DFT results

Compound & Space group & System & Functional & Remark & Top optical phonon [cm-1] \\
\hline
COSe & R3m, rhombohedral & ε$_{biax}$ = +3% in the (10$\bar{1}$0) plane & r2SCAN+D3(BJ) & without LO-TO splitting & 2013 \\
YInSc2Al2N6 & Cm & +3% shear strain between [001] and [010] & DFT (r2SCAN) & without LO-TO splitting & 689 \\
Ba3Ga2Ge4O14 & P321 & - & DFT (r2SCAN) & without LO-TO splitting & 835 \\
Ag$_4$CaP$_2$ & Cmmm, orthorhombic & ε$_{biax}$ = +0.8% in the (001) plane & hybrid DFT (HSE06) & without LO-TO splitting & 407 \\